Computed values

| formula | symmetry | functional | result |
|---|---|---|---|
| SbF3 (Swarts reagent) | No. 63 | MS2 | unit cell volume (Z = 4) 237.2 Å³ |
| CdLi2SiTe4 | No. 121 | DFT (r2SCAN) | cell volume (16 atoms) 488.8 Å³ |
| BaPt2S3 | No. 92 | hybrid DFT (HSE06) | volume of the conventional unit cell (24 atoms) 575.5 Å³ |
| Mo3Co2Be18 | Fd-3m | DFT (r2SCAN) | cell volume (184 atoms) 1724 Å³; volume per atom 9.370 Å³ |
| LaO5ScSr2 | No. 4 | DFT (r2SCAN) | cell volume (Z = 4) 558.4 Å³ |
| W2AgTe4 | P3m1 | rev-vdW-DF2 | volume of the unit cell (7 atoms) 172.8 Å³; volume per atom 24.68 Å³ |
| Ca4SSe3 | Pmmm | DFT (PBEsol) | unit cell volume 196.3 Å³; number of formula units Z 1; volume per atom 24.54 Å³ |
| Na2(HF)4F2·H2O | No. 5 | r²SCAN+rVV10 | cell volume V (Z = 2) 298.5 Å³ |
| GePt2Y2 | No. 15 | DFT (r2SCAN) | volume of the conventional unit cell 405.8 Å³; number of formula units Z 4 |
| VO (vanadium(II) oxide) | No. 12 | DFT (r2SCAN) | unit cell volume 116.8 Å³; number of formula units Z 6 |
| Ni3Sb4O6F6 | I-43m | PBE+U | cell volume 550.6 Å³; number of atoms in the cell 38 |
| PbCl2 (plumbous chloride) | No. 225 | DFT (r2SCAN) | cell volume V 343.8 Å³; number of formula units Z 4 |